formula; space group; case; measured; method; remark; result
BaCa2MgSi2O8; P-3; at 300 K; -; DFT (r2SCAN); -; "cubic force at classical thermal amplitudes (% of harmonic) 14; percentage contribution of four-phonon processes to the scattering of heat-carrying phonons 13; percentage of κ_lat carried by phonon coherences 13"
Ag3Co6C; Fmmm; -; -; DFT (r2SCAN); the magnetic order is undecided; "highest magnetic moment on any atom 2.07 Bohr magnetons; net magnetization 0.99 T; Fermi-level spin polarization magnitude 58 %; lowest energy among non-FM spin configurations, referenced to FM 1 meV per magnetic atom"
Ca2Pt4Sn3; Cmce; -; -; hybrid DFT (HSE06); -; computed bandgap energy 0.0 eV
SrBO3H; P2_1/c; -; -; DFT (r2SCAN); -; m_e* 0.52 m₀
cubic Au(111)/monoclinic ZrS3(001) interface; -; -; -; r²SCAN+rVV10; this method failed a lab check: work of separation; work of separation (WoS) 0.601 J/m2
Heusler SnHfCo2; -; -; density = 11.56 g/cm³ (AlCu2Mn type, X-ray density); DFT (r2SCAN); -; "elastic shear modulus 93.0 GPa; Young's modulus E 236 GPa; Poisson's coefficient ν 0.27; density 11.5 g cm⁻³; hydrostatic bulk modulus 171 GPa; universal anisotropy 0.23"
Co2AgCs3Cl8; P-3m1; -; -; r²SCAN+U+rVV10; -; "energy above hull (E_hull) 27 meV atom⁻¹; density 3.57 g cm⁻³"
Ga2IClBr4; P1; -; -; r²SCANh+SOC; -; computed bandgap energy 2.9 eV
La8Ge3Sb3; C2; -; -; r²SCAN+rVV10; -; "net magnetization 0.051 T; DOS spin polarization at E_F 12 %"
(100) Mg3SSe2 surface; Immm; 9.5 Å thick layer; -; hybrid DFT (HSE06); -; surface energy per unit area 0.9 J/m2
SnRu2La6; C2/m; -; -; DFT (r2SCAN); -; "ε_1 at 633 nm -0.13; imaginary permittivity ε″ at 633 nm 23"
Bi2B8O15; P-1; -; -; r²SCAN shifted to the HSE06 gap with spin–orbit coupling; -; "static index of refraction (electronic only) 1.73; high-frequency dielectric constant 3.00; RI at 589 nm 1.76; long-wavelength birefringence 0.104; birefringence Δn at 589 nm 0.111; V_d 38"
IrScYO6; P-31c; -; -; DFT (r2SCAN); -; spacing between the uppermost valence band and the next one of like spin 0.00 eV
Ba6SbP3; P2_1/m; absolute temperature 600 K; -; r²SCAN+rVV10; -; "phononic part of the thermal conductivity for heat flow along the crystallographic a axis 0.49 W m-1 K-1; lattice contribution to the b-axis thermal conductivity 0.82 W m-1 K-1; κ_lat (c axis) 0.62 W m-1 K-1"
MoNa2F5; P4/mmm; -; -; DFT (PBEsol); not the ground state; minimum optical phonon frequency ω_min at the Γ point (imaginary modes negative) -127.0 1/cm
fergusonite NbLuO4; -; -; -; HSE12s+SOC; -; computed bandgap energy 5.6 eV
MoWTe4; Pmm2; -; -; r²SCAN+rVV10; -; V/N 28 Å³/atom
UCu2Ba2Te5; C2/m; -; -; r²SCAN+rVV10; -; "energy above hull (E_hull) 0.0 meV atom⁻¹; atomisation energy per atom 4.32 eV atom⁻¹; density 6.82 g cm⁻³; heat of formation with spin-orbit effects included -1.194 eV atom⁻¹"
AlB2P3; P6_3mc; -; -; sX-LDA; -; computed lowest direct bandgap 1.559 eV
Rh2SrGeP; I4mm; -; -; DFT (r2SCAN); -; "V_zz(Ge) -0.26 ×10²¹ V/m²; η_Q(Ge) 0.00; Ge quadrupolar coupling constant C_Q (absolute value) 1.23 MHz; maximum germanium nuclear quadrupole resonance (NQR) frequency 0.206 MHz; V_zz(P) -0.78 ×10²¹ V/m²; η_Q(P) 0.00"
La2Pd3AuGe4; P-4m2; -; -; DFT (r2SCAN); -; E_f -0.8 eV atom⁻¹
AgPd2W; P4/mmm; +1.5% biaxial (001) strain at constant perpendicular cell length; -; MACE-MPA-0 (machine-learned potential); without LO-TO splitting; maximum zone-center phonon frequency (no LO-TO splitting) 160 1/cm
AlHg2CuTe4; Pmn2_1; -; -; DFT (r2SCAN); -; "elastic shear modulus 19 GPa; Young's modulus E 49 GPa"
Ni4Ca3Si4; Immm; -; -; DFT (r2SCAN); -; "minimum nickel–silicon bond distance d_min 2.29 Å; minimum calcium–silicon bond distance d_min 3.02 Å; minimum calcium–nickel bond distance d_min 3.03 Å"